Calculated properties

At the DFT-r2SCAN level, indium gallium arsenide (InGaAs₂) (P3m1) (+0.8% (10-10) biaxial strain) shows a volume per atom of 25.9 Å³ per atom. According to DFT-r2SCAN, TlZr2O2 (I4/mmm) has a volume per atom of 16.1 Å³ per atom. At the DFT-r2SCAN level, Ca2MoCu (Pmma) shows a volume per atom of 27.3 Å³ per atom. At the MS-B86bl level, intermetallic V₃Ag (Cmmm) shows a volume per atom of 14.3 Å³ per atom. According to r²SCAN+D3(BJ), zirconium bromide (ZrBr₂) (R-3) has a volume per atom of 27.3 Å³ per atom. At the PET-OMat-S (machine-learned potential) level, calcium gallium aluminum selenide (CaGaAlSe₄) (Cmcm) shows a volume per atom of 27.1 Å³ per atom. According to DFT-r2SCAN, Ga3 In1 N3 Sb1 (Cm) (-1.2% (001) biaxial strain) has a volume per atom of 18.5 Å³ per atom. At the vdW-DF2 level, lead cadmium tin sulfide (PbCdSnS₃) (P3m1) shows a volume per atom of 26.5 Å³ per atom.